First-principles data

crystal; space group; method; result
InAl5As4P2; P3m1, No. 156; GGA-PBEsol; "unit cell volume 273.9 Å³; number of atoms in the cell 12"
PbH2; P42/mnm, No. 136; r2SCAN meta-GGA; "volume of the unit cell 96.09 Å³; number of formula units Z 2; volume per atom 16.02 Å³"
NiFe; P2/m, No. 10; r2SCAN meta-GGA; "volume of the conventional unit cell 67.38 Å³; number of formula units Z 3"
Y4Pd2ZnGa; R-3m; PET-OMat-S (machine-learned potential); "conventional cell volume (hexagonal axes) 537.6 Å³; number of formula units Z 3"